{"compound": "CuF3", "space_group": "P6322", "system": "at 300 K", "method": "r²SCAN", "lattice thermal conductivity (a) [W/(m K)]": 13, "lattice thermal conductivity (b) [W/(m K)]": 13, "lattice thermal conductivity (c) [W/(m K)]": 21}
{"compound": "BaMn2P2", "space_group": "I4/mmm, tetragonal", "system": "at 600 K", "method": "r²SCAN", "lattice thermal conductivity [W/(m K)]": 2.6, "isotopically pure lattice thermal conductivity [W/(m K)]": 2.6, "lattice thermal conductivity in 100 nm grains [W/(m K)]": 2.0, "lattice thermal diffusivity [mm²/s]": 1.4, "isochoric heat capacity [MJ/(m³ K)]": 1.91, "heat capacity weighted anharmonic linewidth percent of frequency": 2.4}
{"compound": "beta-Ta2N", "system": "at 600 K", "method": "r²SCAN", "remark": "metallic, and in good metals electrons carry most of the heat; by r2SCAN, their part is 25 W/(m K) at 300 K; the lattice part leaves out scattering by electrons, so may be too high", "lattice thermal conductivity [W/(m K)]": 16, "isotopically pure lattice thermal conductivity [W/(m K)]": 16, "lattice thermal conductivity in 100 nm grains [W/(m K)]": 11, "lattice thermal diffusivity [mm²/s]": 5.6, "isochoric heat capacity [MJ/(m³ K)]": 2.94, "heat capacity weighted anharmonic linewidth percent of frequency": 0.43}
{"compound": "Sm3BeCrS7", "space_group": "P63, hexagonal", "system": "at 600 K", "method": "r²SCAN", "lattice thermal conductivity (a) [W/(m K)]": 1.0, "lattice thermal conductivity (b) [W/(m K)]": 1.0, "lattice thermal conductivity (c) [W/(m K)]": 2.0}
{"compound": "Ta2O5", "space_group": "Cmcm, orthorhombic", "system": "at 300 K", "method": "r²SCAN", "lattice thermal conductivity [W/(m K)]": 7.1, "isotopically pure lattice thermal conductivity [W/(m K)]": 7.1, "lattice thermal conductivity in 100 nm grains [W/(m K)]": 4.8, "lattice thermal diffusivity [mm²/s]": 3.3, "isochoric heat capacity [MJ/(m³ K)]": 2.17, "heat capacity weighted anharmonic linewidth percent of frequency": 2.4, "experiment": "Ta2O5 (phase not stated): thermal conductivity = 0.2 W/(m K) (thin film coating, photothermal displacement)"}
{"compound": "Ba3Nb2O2(PO4)4", "space_group": "P-1", "system": "at 300 K", "method": "r²SCAN", "lattice thermal conductivity [W/(m K)]": 0.89, "isotopically pure lattice thermal conductivity [W/(m K)]": 0.89, "lattice thermal conductivity in 100 nm grains [W/(m K)]": 0.84, "lattice thermal diffusivity [mm²/s]": 0.48, "isochoric heat capacity [MJ/(m³ K)]": 1.87, "heat capacity weighted anharmonic linewidth percent of frequency": 5.7}